First-principles data

We ran r2SCAN on BaCa6V4O17 in R-3m and found that its bandgap pressure coefficient αP is 11.0 meV/GPa, its theoretical V(dE_g/dV) is -0.98 eV, its theoretical hydrostatic deformation potential of the lowest direct gap (dE/d ln V) is -0.97 eV and its hydrostatic bulk modulus is 89.1 GPa.